Simulation summary

niobium oxytrifluoride (P-1, no. 2) by r²SCAN + SOC → valence spin splitting 0.00 meV, valence spin splitting coefficient α 0.00 eV Å, conduction spin splitting 0.00 meV, conduction spin splitting coefficient α 0.00 eV Å